Computed values

Ba$_{3}$MoN$_{4}$ (Pbca) / r2SCAN, harmonic, at constant volume / harmonic heat capacity at 298 K by r2SCAN 164.8 J/(mol K)
MoNi$_{4}$Pt$_{5}$ (P4/mmm) / r2SCAN / formation energy relative to the convex hull 32 meV/atom / cohesive energy 5.43 eV atom⁻¹ / DOS at the Fermi level 0.97 per eV per atom / band-structure Sommerfeld coefficient γ$_{band}$ 22.9 mJ/(mol K²) / ρ 16.04 g/cm^3 / E$_{form}$ (SOC) -0.161 eV atom⁻¹
Au2Cs2Te4U (C2/m, no. 12) / r2SCAN+rVV10 / formation energy relative to the convex hull 23 meV/atom / cohesive energy 3.68 eV atom⁻¹ / DOS at the Fermi level 0.28 per eV per atom / band-structure Sommerfeld coefficient γ$_{band}$ 5.94 mJ/(mol K²) / ρ 7.09 g/cm^3 / E$_{form}$ (SOC) -0.877 eV atom⁻¹
RhCo3 (P-6m2) / PBEsol+DMFT / Sommerfeld coefficient 56.92 mJ/(mol K²)
FeGa$_{2}$TeO$_{8}$ (Cmmm) / r2SCAN+U / formation energy relative to the convex hull 83 meV/atom / DOS at the Fermi level 0.19 per eV per atom / band-structure Sommerfeld coefficient γ$_{band}$ 5.3 mJ/(mol K²) / ρ 6.05 g/cm^3 / E$_{form}$ (SOC) -1.595 eV atom⁻¹
ZnAl$_{4}$O$_{7}$ (C2/c) / r2SCAN / heat capacity at 50 K and constant volume 20 J/(mol K) / heat capacity at 100 K and constant volume 66 J/(mol K) / heat capacity at 200 K and constant volume 145 J/(mol K) / heat capacity at 298 K and constant volume 198 J/(mol K) / heat capacity at 600 K and constant volume 264 J/(mol K) / heat capacity at 1000 K and constant volume 286 J/(mol K)
Ge$_{3}$Te$_{2}$Se (P3m1) / r2SCAN+rVV10 / entropy of lattice vibrations at 50 K 40.2 J/(mol K) / entropy of lattice vibrations at 100 K 108.6 J/(mol K) / entropy of lattice vibrations at 200 K 200.4 J/(mol K) / entropy of lattice vibrations at 298 K 258.0 J/(mol K) / entropy of lattice vibrations at 600 K 361.2 J/(mol K) / entropy of lattice vibrations at 1000 K 437.4 J/(mol K)
Nb$_{3}$Mn (Immm) / r2SCAN / formation energy relative to the convex hull 85 meV/atom / cohesive energy 5.56 eV atom⁻¹ / DOS at the Fermi level 0.93 per eV per atom / band-structure Sommerfeld coefficient γ$_{band}$ 8.80 mJ/(mol K²) / ρ 8.21 g/cm^3
NbRuRhIr (Pmmm) / r2SCAN / formation energy relative to the convex hull 3 meV/atom / cohesive energy 6.82 eV atom⁻¹ / DOS at the Fermi level 0.69 per eV per atom / band-structure Sommerfeld coefficient γ$_{band}$ 6.48 mJ/(mol K²) / ρ 13.93 g/cm^3 / E$_{form}$ (SOC) -0.497 eV atom⁻¹
La$_{2}$O$_{2}$Se (lanthanum oxyselenide) (P$\bar{3}$m1) / r2SCAN / entropy of lattice vibrations at 50 K 12.5 J/(mol K) / entropy of lattice vibrations at 100 K 45.5 J/(mol K) / entropy of lattice vibrations at 200 K 104.0 J/(mol K) / entropy of lattice vibrations at 298 K 146.5 J/(mol K) / entropy of lattice vibrations at 600 K 228.5 J/(mol K) / entropy of lattice vibrations at 1000 K 291.0 J/(mol K)
Ag$_{6}$SeF$_{12}$ (R$\bar{3}$) / r2SCAN / formation energy relative to the convex hull 32 meV/atom / cohesive energy 2.95 eV atom⁻¹ / DOS at the Fermi level 0.42 per eV per atom / band-structure Sommerfeld coefficient γ$_{band}$ 18.8 mJ/(mol K²) / ρ 5.55 g/cm^3
Cs3Bi2 (C2/c) / r2SCAN+rVV10 / heat capacity at 50 K and constant volume 103.5 J/(mol K) / heat capacity at 100 K and constant volume 118.5 J/(mol K) / heat capacity at 200 K and constant volume 123.0 J/(mol K) / heat capacity at 298 K and constant volume 124.0 J/(mol K) / heat capacity at 600 K and constant volume 124.5 J/(mol K) / heat capacity at 1000 K and constant volume 124.5 J/(mol K)
Y$_{4}$Ni$_{13}$C$_{4}$ (Cmmm) / r2SCAN / formation energy relative to the convex hull 8 meV/atom / cohesive energy 5.45 eV atom⁻¹ / DOS at the Fermi level 0.44 per eV per atom / band-structure Sommerfeld coefficient γ$_{band}$ 21.8 mJ/(mol K²) / ρ 7.27 g/cm^3
Mo$_{2}$Si$_{3}$C$_{5}$ (R3m), ε$_{biax}$ = +1% in the (0001) plane / PBEsol+DMFT / Sommerfeld coefficient 11.16 mJ/(mol K²)
Na$_{2}$Sn$_{4}$O$_{9}$ (P$\bar{3}$c1), element: Na / r2SCAN+rVV10, harmonic / upper-to-lower edge frequency ratio of the lowest phonon band gap (r2SCAN, 1 if no gap) 1.04 / r2SCAN ZPE 66.9 meV/atom / DFT (r2SCAN) vibrational entropy at T = 298 K 278 J/(mol K) / average vibrational frequency of Na (r2SCAN) 246 cm-1 / average force constant of the Na atoms from the r2SCAN meta-GGA 88 N/m / one-dimensional root-mean-square displacement of sodium at 0 K from r2SCAN 0.0571 Å
SrAg$_{2}$Al$_{2}$ (I4/mmm) / r2SCAN / formation energy relative to the convex hull 49 meV/atom / cohesive energy 3.19 eV atom⁻¹ / DOS at the Fermi level 0.47 per eV per atom / band-structure Sommerfeld coefficient γ$_{band}$ 5.50 mJ/(mol K²) / ρ 5.37 g/cm^3